Calculated properties

CoInTaSe3 in P21/m / r²SCAN / unit cell volume 272.3 Å³ / number of formula units Z 2 / volume per atom 22.69 Å³
Ag3Ti in #194 / r²SCAN / cell volume (Z = 2) 138.2 Å³
Tl3ZrLu4 in #140 / r²SCAN / unit-cell volume (32 atoms) 810.9 Å³
NdAlBi2 in C2221 / r²SCAN+rVV10 / volume of the unit cell 458.6 Å³ / number of atoms in the cell 16 / volume per atom 28.66 Å³
GaIn4AsSb4 in #160 / PBE / cell volume (hexagonal axes) 1015 Å³ / number of atoms in the cell 30
SrTlClBr2 in P21/m / PET-OMAD-S (machine-learned potential) / volume of the unit cell (Z = 2) 334.7 Å³
SnInNi3S2 in #166 / r²SCAN+SOC / unit-cell volume (hexagonal axes, 21 atoms) 336.3 Å³
Sn2Pt9Nb in #123 / r²SCAN / unit-cell volume 193.6 Å³ / number of atoms in the cell 12
Cr5C4N in #38 / r²SCAN / cell volume 162.2 Å³ / number of atoms in the cell 20
fcc barium metal / r²SCAN+D4 / unit cell volume (4 atoms) 262.9 Å³ / volume per atom 65.73 Å³
GaPtRhFe in #119 / r²SCAN / unit cell volume (Z = 2) 110.9 Å³
B2 FeCo / PBE / conventional cell volume 23.03 Å³ / number of atoms in the cell 2
IrPb6O in #162 / SevenNet-l3i5 (machine-learned potential) / volume of the unit cell 213.4 Å³ / number of formula units Z 1
GeV2C2Sn in #156 / rev-vdW-DF2 / cell volume 94.39 Å³ / number of atoms in the cell 6
Ga2LuLaO6 in #121 / r²SCAN / volume of the unit cell 224.1 Å³ / number of atoms in the cell 20
Ni2GeAs in #59 / PBE / conventional cell volume (Z = 2) 114.1 Å³